When orthorhombic Ba2Fe3NiAs4 (Ibam, No. 72) is calculated with r2SCAN, the volume of the conventional unit cell is 840.0 Å³ and the number of atoms in the cell is 40.
We ran SevenNet-0 (machine-learned potential) on PtNiGe2Si2 (R-3m) and found that its volume of the conventional unit cell (hexagonal axes, Z = 3) is 285.8 Å³.
When orthorhombic WGe5C6 (C222, No. 21) is calculated with PBEsol, the volume of the conventional unit cell is 295.6 Å³, the number of formula units Z is 2 and the volume per atom is 12.31 Å³.
When CuGeF6 (P-1) is calculated with PBEsol, the volume of the conventional unit cell (Z = 1) is 95.08 Å³ and the volume per atom is 11.89 Å³.
We ran r2SCAN on rhombohedral TlLuO2 (R-3m, No. 166) and found that its volume of the conventional unit cell (hexagonal axes) is 193.4 Å³, its number of formula units Z is 3 and its volume per atom is 16.12 Å³.
We ran rVV10 on LaAu (Pnma) and found that its volume of the conventional unit cell is 228.2 Å³, its number of formula units Z is 4 and its volume per atom is 28.53 Å³.
We ran r²SCAN+SOC on rhombohedral Mo2AlC (R-3m, No. 166) and found that its volume of the conventional unit cell (hexagonal axes) is 160.4 Å³ and its number of atoms in the cell is 12.
We ran rVV10 on trigonal NbSTe (P3m1, No. 156) and found that its volume of the conventional unit cell (6 atoms) is 145.4 Å³.
We ran EAM (force field) on orthorhombic WCo5Pt6 (Cmmm, No. 65) and found that its volume of the conventional unit cell is 323.1 Å³ and its number of atoms in the cell is 24.
We ran HSEsol on Zn4Re2Te5O26 (P-3) and found that its volume of the conventional unit cell is 457.3 Å³ and its number of atoms in the cell is 37.
We ran MS-PBEl on Y2SbSe (C2/m) and found that its volume of the conventional unit cell (8 atoms) is 215.7 Å³.
When monoclinic La6PtSe3S2 (C2/m, No. 12) is calculated with r²SCAN+rVV10, the volume of the conventional unit cell is 653.0 Å³ and the number of atoms in the cell is 24.